crystal; symmetry; theory; result
NaErO₂; No. 166; r2SCAN; "one-dimensional rms displacement of Na atoms at 298 K 0.108 Å; one-dimensional rms displacement of Er atoms at 298 K 0.064 Å; one-dimensional rms displacement of O atoms at 298 K 0.076 Å"
ZrNi4Sn; F-43m; r2SCAN; "one-dimensional rms displacement of Zr atoms at 298 K 0.086 Å; one-dimensional rms displacement of Ni atoms at 298 K 0.090 Å; one-dimensional rms displacement of Sn atoms at 298 K 0.087 Å"
CrHfTaO₆; No. 102; r²SCAN+U; "one-dimensional rms displacement of Cr atoms at 298 K 0.055 Å; one-dimensional rms displacement of Hf atoms at 298 K 0.062 Å; one-dimensional rms displacement of Ta atoms at 298 K 0.057 Å; one-dimensional rms displacement of O atoms at 298 K 0.071 Å"
RbO2H2F; P-421m; r2SCAN; "one-dimensional rms displacement of Rb atoms at 298 K 0.162 Å; one-dimensional rms displacement of O atoms at 298 K 0.188 Å; one-dimensional rms displacement of H atoms at 298 K 0.195 Å; one-dimensional rms displacement of F atoms at 298 K 0.180 Å"
BaSn₄(PO₄)₆; No. 148; r2SCAN; "one-dimensional rms displacement of Ba atoms at 298 K 0.117 Å; one-dimensional rms displacement of Sn atoms at 298 K 0.064 Å; one-dimensional rms displacement of P atoms at 298 K 0.068 Å; one-dimensional rms displacement of O atoms at 298 K 0.100 Å"
AgZnPdF₆; No. 15; r2SCAN; "one-dimensional rms displacement of Ag atoms at 298 K 0.121 Å; one-dimensional rms displacement of Zn atoms at 298 K 0.120 Å; one-dimensional rms displacement of Pd atoms at 298 K 0.108 Å; one-dimensional rms displacement of F atoms at 298 K 0.144 Å"